Simulation summary

[PBEsol] Hg4TeSe3 (P-43m): unit-cell volume = 243.0 Å³, number of formula units Z = 1
[LDA] MoCoAl10 (R-3): unit-cell volume (hexagonal axes, 36 atoms) = 514.7 Å³
[HSE06] Nb2SrCa3O9 (P-3m1): unit-cell volume (15 atoms) = 224.6 Å³
[r2SCAN+SOC] YMg3 (I4/mmm): unit-cell volume = 398.3 Å³, number of atoms in the cell = 16
[r2SCAN] Ni3Al (P63/mmc): unit-cell volume = 88.00 Å³, number of formula units Z = 2, volume per atom = 11.00 Å³
[SevenNet-l3i5 (machine-learned potential)] cubic Sn3Y: unit-cell volume (4 atoms) = 105.5 Å³
[PBEsol] cooperite (PtS): unit-cell volume (4 atoms) = 73.23 Å³
[PBE] TiCoGe (P31m): unit-cell volume (Z = 3) = 124.0 Å³